Formula & Space group & System & Method & Result \\
\hline
LiZn2F5 & C2/c & temperature: 900, bands: hse06, carriers: electrons, doping: 19 & derived from AMSET without the carriers' screening of phonons (r²SCAN's bands fitted to HSE06's, with spin-orbit coupling), and from the phonons' Boltzmann equation (r²SCAN) & ZT_max (n-type, T = 900 K, κph scaled from 300 K) 0.129 \\
low-cristobalite AlPO4 & C2221 & holes & r²SCAN with spin–orbit coupling & (PF/τ)_max (300 K) 13 ×10¹⁰ W/(m K² s); (PF/τ)_max (600 K) 27 ×10¹⁰ W/(m K² s); (PF/τ)_max (900 K) 30 ×10¹⁰ W/(m K² s) \\
tetragonal Ni2Dy5Sb & I4/mcm & - & DFT-r2SCAN & unscreened plasma frequency 2.1 eV; vF,rms 0.23 ×10⁶ m/s; total density of states at EF (spin up + spin down) 0.76 per eV per atom; total e–ph coupling constant 0.72; electron–phonon transport coupling constant λtr 0.75; λtr-weighted median phonon energy 6.1 meV \\
NaLiMoCl6 & P-31c & - & r²SCAN+U & mh* (ab plane) 2.6 m_0; hole effective mass along c 3.2 m_0 \\